Compound & Space group & Method & Remark & Result \\
\hline
TaSbO5 & Pm & MACE-MPA-0+D3(BJ) (machine-learned potential) & doubtful & unit cell volume 98.45 Å³; number of atoms in the cell 7; volume per atom 14.06 Å³ \\
HfZr3Si2 & Fmm2 & r2SCAN+rVV10 & - & unit cell volume 457.0 Å³; number of formula units Z 4 \\
FeNiB2 & Amm2 & CHGNet 0.3.0 (machine-learned potential) & - & cell volume (Z = 2) 64.35 Å³ \\
SrPb5Se6 & C2/m & HSE & - & cell volume V 712.0 Å³; number of formula units Z 2; volume per atom 29.67 Å³ \\
Ga3SbAs2 & P3m1 & r²SCAN & - & cell volume V (Z = 1) 148.9 Å³ \\
Fe2TaAl & P3m1 & r²SCAN & - & unit cell volume (12 atoms) 161.4 Å³ \\
RbAs2F7 & C2 & r²SCAN & - & volume of the unit cell 331.6 Å³; number of formula units Z 2 \\
RbInO2 & R-3m & PET-OMAD-S (machine-learned potential) & - & unit cell volume (hexagonal axes, 12 atoms) 184.6 Å³; volume per atom 15.39 Å³ \\